First-principles data

1. Ag2HgS3SiTe [Cm, no. 8]: HSE06 with spin–orbit coupling intrinsic S at T = 600 K (DOS scattering model) -912 uV/K, intrinsic S at T = 900 K (DOS scattering model) -608 uV/K
2. O6Rh2W [P42/mnm, no. 136]: HSE06 with spin–orbit coupling intrinsic S at T = 900 K (DOS scattering model) -660 uV/K
3. NaCl-type AsLa: HSE06 with spin–orbit coupling intrinsic S at T = 300 K (DOS scattering model) -31 uV/K, intrinsic S at T = 600 K (DOS scattering model) -37 uV/K, intrinsic S at T = 900 K (DOS scattering model) -41 uV/K
4. Ba2TiSe2S2 [I4/mmm]: r2SCAN with spin–orbit coupling (remark: The undoped crystal's own electrons and holes change the coefficient by 10 μV/K or more up to 10²⁰ per cm³ at 300 K, up to 10²⁰ at 600 K and up to 10²¹ at 900 K, and the second set's often at heavier doping and lower temperature too. Those values, of which some even have their sign reversed, hang on the overlap, and on giving electrons and holes the same relaxation time. r2SCAN can close a real gap. HSE06 gives these bands a gap of 0.36 eV) intrinsic S at T = 300 K (DOS scattering model) -100 uV/K, intrinsic S at T = 600 K (DOS scattering model) -104 uV/K, intrinsic S at T = 900 K (DOS scattering model) -98 uV/K
5. Al3C3Lu [P63/mmc, no. 194]: r2SCAN with spin–orbit coupling (remark: The undoped crystal's own electrons and holes change the coefficient by 10 μV/K or more up to 10¹⁹ per cm³ at 600 K and up to 10²⁰ at 900 K, and the second set's often at heavier doping and lower temperature too. Those values, of which some even have their sign reversed, hang on the gap, and on giving electrons and holes the same relaxation time. r2SCAN usually makes a gap too narrow. HSE06 gives these bands a gap of 0.70 eV) intrinsic S at T = 300 K (DOS scattering model) 143 uV/K, intrinsic S at T = 600 K (DOS scattering model) 54 uV/K
6. Cu2HgS2SiTe2 [C2, no. 5]: r2SCAN with spin–orbit coupling (remark: The undoped crystal's own electrons and holes change the coefficient by 10 μV/K or more up to 10¹⁸ per cm³ at 600 K and up to 10¹⁹ at 900 K, and the second set's often at heavier doping and lower temperature too. Those values, of which some even have their sign reversed, hang on the gap, and on giving electrons and holes the same relaxation time. r2SCAN usually makes a gap too narrow. HSE06 gives these bands a gap of 0.96 eV) intrinsic S at T = 300 K (DOS scattering model) -572 uV/K, intrinsic S at T = 600 K (DOS scattering model) -298 uV/K, intrinsic S at T = 900 K (DOS scattering model) -202 uV/K
7. F2OPd2 [I41/amd, no. 141]: r2SCAN with spin–orbit coupling (remark: The undoped crystal's own electrons and holes change the coefficient by 10 μV/K or more up to 10¹⁹ per cm³ at 900 K, and the second set's often at heavier doping and lower temperature too. Those values, of which some even have their sign reversed, hang on the gap, and on giving electrons and holes the same relaxation time. r2SCAN usually makes a gap too narrow. HSE06 gives these bands a gap of 2.87 eV; The holes are so heavy that they may hop rather than move in bands, which the calculation assumes) intrinsic S at T = 600 K (DOS scattering model) -982 uV/K, intrinsic S at T = 900 K (DOS scattering model) -693 uV/K